DFT results

RbUOsO6 (space group Imma) by r2SCAN shifted to the HSE06 gap => calculated absorption onset relative to the band gap 0.28 eV, photon energy at which the direct absorption coefficient reaches 10 μm⁻¹ 2.08 eV, photovoltaic efficiency limit of a 0.5 μm film from direct optical transitions 22.2 %
Cl6CsLiRu (space group P312, trigonal) by r2SCAN+rVV10 shifted to the HSE06 gap => calculated absorption onset relative to the band gap 0.06 eV, photon energy at which the direct absorption coefficient reaches 10 μm⁻¹ 1.86 eV, direct optical absorption coefficient α at λ = 589 nm 3.3 per μm, photovoltaic efficiency limit of a 0.5 μm film from direct optical transitions 12.0 %
MoRhW (space group I4mm, tetragonal) by r²SCAN => elastic modulus c11 604 GPa, elastic modulus c12 91.9 GPa, elastic modulus c13 194 GPa, elastic modulus c33 495 GPa, elastic modulus c44 75.3 GPa, elastic modulus c66 6.8 GPa
Ge5Rh3Y2 (space group Ibam, orthorhombic) by r²SCAN => elastic modulus c44 71.4 GPa, elastic modulus c55 22.2 GPa, elastic modulus c66 64.1 GPa
PtRhVW (space group Pmmm, orthorhombic) by r²SCAN => Rh–Pt nearest-neighbor distance 2.70 angstrom, V–W nearest-neighbor distance 2.70 angstrom
Mg on Ga2AsP(001) by r2SCAN with HSE06 band edges (remark: this method failed a lab check: a barrier's change between two contacts on one III–V crystal; this method failed a lab check: a barrier's change between two nitrides or other such compounds on Si or Ge) => Schottky barrier to the conduction band 1.06 eV, Schottky barrier to the valence band 0.747 eV
C18H13Br (space group P-1, triclinic) by r2SCAN+rVV10 => elastic modulus c24 -2.3 GPa, elastic modulus c25 0.0 GPa, elastic modulus c26 0.0 GPa, elastic modulus c34 1.1 GPa, elastic modulus c35 2.4 GPa, elastic modulus c36 2.1 GPa
Al2MnNi (space group P4/mmm, tetragonal) by r²SCAN => number of electrons in occupied 3d states per Mn atom 5.9, normalized first moment of the occupied Mn 3d projected density of states about EF -2.69 eV, number of electrons in occupied 3d states per Ni atom 8.9, normalized first moment of the occupied Ni 3d projected density of states about EF -2.22 eV, number of electrons in occupied 3p states per Al atom 2.4, normalized first moment of the occupied Al 3p projected density of states about EF -4.19 eV